Q: What does PET-OMat-S (machine-learned potential) give for tetragonal LaCuAl3 (space group I4mm)?
A: The volume of the conventional unit cell is 197.5 Å³, the number of atoms in the cell is 10 and the volume per atom is 19.75 Å³.

Q: What does PBEsol give for cubic KAu (space group Fm-3m)?
A: The conventional cell volume is 289.0 Å³ and the number of formula units Z is 4.

Q: What does PBEsol give for orthorhombic Mn2CuAu3 (space group Cmmm)?
A: The cell volume is 181.1 Å³, the number of formula units Z is 2 and the volume per atom is 15.09 Å³.

Q: What does PET-OMat-S (machine-learned potential) give for Ca2Cu (space group Pnma)?
A: The unit cell volume is 345.8 Å³ and the number of formula units Z is 4.

Q: What does r2SCAN give for NbIr3 (space group P63/mmc)?
A: The volume of the unit cell (8 atoms) is 118.6 Å³.

Task: estimate the r2SCAN result for D022 HfAl3 (space group I4/mmm).
Answer: cell volume (8 atoms) 135.9 Å³

Task: estimate the PBEsol result for V2N3 (space group P-3m1).
Answer: volume of the unit cell 41.47 Å³ and number of formula units Z 1

Q: What does PBE give for rhombohedral AlSb (space group R-3m)?
A: The cell volume (hexagonal axes, Z = 3) is 139.5 Å³.

Task: estimate the r2SCAN result for orthorhombic B4P2AsSb (space group Pmm2).
Answer: unit-cell volume 108.9 Å³ and number of formula units Z 1

Task: estimate the LDA result for monoclinic In2PSb (space group Cm).
Answer: conventional cell volume 465.6 Å³ and number of formula units Z 4

Task: estimate the HSE06 result for rhombohedral Na4ZnAs2 (space group R-3m).
Answer: cell volume (hexagonal axes) 571.8 Å³ and number of atoms in the cell 21

Q: What does r2SCAN give for tetragonal ZrVZn (space group P4mm)?
A: The unit cell volume is 703.5 Å³, the number of atoms in the cell is 42 and the volume per atom is 16.75 Å³.

Task: estimate the MACE-MPA-0 (machine-learned potential) result for tetragonal BaSr2Zr3O9 (space group P4/mmm).
Answer: unit cell volume 224.9 Å³, number of atoms in the cell 15 and volume per atom 14.99 Å³

Q: What does Stillinger-Weber (force field) give for trigonal Hg3S2Te (space group P3m1)?
A: The cell volume V (Z = 1) is 165.5 Å³ and the volume per atom is 27.59 Å³.

Task: estimate the r2SCAN result for tetragonal Nb5Rh4Au (space group P4/mmm).
Answer: conventional cell volume (Z = 1) 159.7 Å³

Q: What does PET-OMat-S (machine-learned potential) give for tetragonal VCo3 (space group I4/mmm)?
A: The unit cell volume is 88.62 Å³ and the number of formula units Z is 2.

Q: What does PBEsol give for tetragonal AgCuAl2S4 (space group I-42m)?
A: The cell volume V (16 atoms) is 308.8 Å³.

Q: What does HSE06 give for monoclinic HfO2?
A: The unit cell volume is 138.7 Å³ and the number of atoms in the cell is 12.

Q: What does r²SCAN+rVV10 give for orthorhombic In2O3 (space group Pbcn)?
A: The unit-cell volume (20 atoms) is 244.8 Å³.

Q: What does r²SCAN+SOC give for hexagonal TiCuIn (space group P6_3/mmc)?
A: The cell volume V (Z = 2) is 99.12 Å³.

Q: What does r²SCAN+rVV10 give for LiBiP2Se6 (space group R-3)?
A: The cell volume (hexagonal axes, Z = 6) is 1520 Å³.

Task: estimate the r2SCAN result for tetragonal SrGa7 (space group P4/mmm).
Answer: unit cell volume 170.2 Å³, number of atoms in the cell 8 and volume per atom 21.27 Å³

Task: estimate the rVV10 result for zinc blende CuCl.
Answer: conventional cell volume 160.3 Å³, number of formula units Z 4 and volume per atom 20.04 Å³

Q: What does PET-OMAD-S (machine-learned potential) give for PdSn4 (space group Ccce)?
A: The unit cell volume (Z = 4) is 469.5 Å³ and the volume per atom is 23.48 Å³.

Task: estimate the r2SCAN result for rhombohedral Li6OCl4 (space group R-3c).
Answer: unit cell volume (hexagonal axes) 998.6 Å³ and number of formula units Z 6

Q: What does r2SCAN give for tetragonal AgGa5S8 (space group P-42m)?
A: The cell volume V is 305.5 Å³ and the number of atoms in the cell is 14.

Q: What does r²SCAN-L give for monoclinic FeCr2S4 (space group C2/m)?
A: The unit-cell volume is 191.6 Å³ and the number of atoms in the cell is 14.

Task: estimate the MACE-MPA-0 (machine-learned potential) result for TaTiO4 (space group Cmmm).
Answer: volume of the unit cell 137.1 Å³ and number of atoms in the cell 12

Task: estimate the MS2 result for cubic Ru2TiGe (space group Fm-3m).
Answer: volume of the conventional unit cell 218.6 Å³, number of atoms in the cell 16 and volume per atom 13.66 Å³

Q: What does r2SCAN give for rhombohedral CsGeCl3 (space group R3m)?
A: The cell volume (hexagonal axes) is 481.5 Å³ and the number of atoms in the cell is 15.

Q: What does r2SCAN give for orthorhombic La3InPo6 (space group Cmc2_1)?
A: The unit cell volume (Z = 4) is 1602 Å³.

Q: What does HSE06 give for Au2HgSnTe4 (space group I-42m)?
A: The conventional cell volume is 531.4 Å³ and the number of atoms in the cell is 16.